formula & space group & system & functional & remark & result \\
\hline
Ir2 Na2 S6 Sn1 & C2/m & - & r2SCAN & - & occupied S 3p band centre relative to the VBM -3.25 eV \\
ordered AgI$_{0.25}$Br$_{0.75}$ & I$\bar{4}$2m & - & r2SCAN+rVV10 & - & 4d orbital population per Ag atom (occupied states) 9.9; occupied Ag 4d band centre relative to the VBM -2.63 eV; 5p orbital population per I atom (occupied states) 5.4; occupied I 5p band centre relative to the VBM -2.48 eV; 4p orbital population per Br atom (occupied states) 5.6; occupied Br 4p band centre relative to the VBM -3.08 eV \\
MoAl4 & Cm & - & r2SCAN & metallic, and in good metals electrons carry most of the heat & B/G ratio 1.48; longitudinal acoustic velocity 7.28 km s⁻¹; shear sound velocity 4.34 km s⁻¹; mean sound velocity v$_m$ 4.80 km s⁻¹; θ$_{Debye}$ 569 K; minimal lattice thermal conductivity (k$_{min}$) 1.4 W/mK \\
Cu1 Li1 O1 & I4/mmm & at a temperature of 300 K & r2SCAN & - & phonon frequency at 50% of cumulative κ$_{lat}$ (grain size 100 nm) 75 cm-1; phonon frequency at 90% of cumulative κ$_{lat}$ (grain size 100 nm) 249 cm-1 \\
Ag1 Al6 Ca1 & P4/mmm & - & r2SCAN & - & principal component of the electric field gradient at the calcium site 0.99 ×10²¹ V/m²; electric field gradient asymmetry η at the calcium nucleus 0.00; absolute value of the nuclear quadrupole coupling constant of calcium 0.980 MHz; highest nuclear quadrupole resonance frequency of calcium 0.210 MHz; principal component of the electric field gradient at the silver site -1.10 ×10²¹ V/m²; electric field gradient asymmetry η at the silver nucleus 0.00 \\
F3 O4 P1 Sn3 & R3 & - & r2SCAN & - & B/G ratio 1.26; longitudinal acoustic velocity 2.90 km s⁻¹; shear sound velocity 1.80 km s⁻¹; mean sound velocity v$_m$ 1.99 km s⁻¹; θ$_{Debye}$ 228 K; minimal lattice thermal conductivity (k$_{min}$) 0.54 W/mK \\
S2 Se4 Ti1 Zr2 & P3m1 & +1% (0001) biaxial strain & HSEsol & - & calculated E$_g$ 0.64 eV \\
Co2 Ga1 La1 N1 & Cmcm & - & r2SCAN & - & cell volume per atom 14.9 A^3/atom \\